DFT results

SiO2-Al2O3-SrO-B2O3 glass (molar ratio 46.2:17.9:25.6:10.3); r2SCAN+rVV10 (remark: a learned potential made the glass); density 2.924 g/cc; Young's modulus 68.080 GPa; average cation coordination number 4.515; average bond distance 1.945 Å; formation energy E_f -3.085 eV atom⁻¹
tetragonal RbHCl2 (I4/mcm); DFT-r2SCAN; density 2.49 g/cc; energy relative to competing phases -22 meV per atom; E_coh per atom 2.87 eV atom⁻¹
tetragonal Nb2N3 (P-4m2); DFT-r2SCAN; density 7.36 g/cc; energy relative to competing phases 26 meV per atom; E_coh per atom 6.56 eV atom⁻¹; total DOS at the Fermi energy 0.23 per eV per atom
In20Se80 glass; r2SCAN+rVV10 (remark: a learned potential made the glass); density 4.876 g/cc; Young's modulus 20.316 GPa; mean coordination number 2.844; average bond distance 2.579 Å; formation energy E_f -0.220 eV atom⁻¹